Computed values

According to DFT-r2SCAN, Pd4CuSb2 (space group P4/mmm, no. 123) has a number of 4d electrons per palladium atom in filled states of 9.4, a centre of gravity of the occupied Pd 4d states with respect to the Fermi energy of -3.33 eV, a number of 3d electrons per copper atom in filled states of 9.8, a centre of gravity of the occupied Cu 3d states with respect to the Fermi energy of -2.70 eV, a number of 5s electrons per antimony atom in filled states of 1.6 and a centre of gravity of the occupied Sb 5s states with respect to the Fermi energy of -10.45 eV.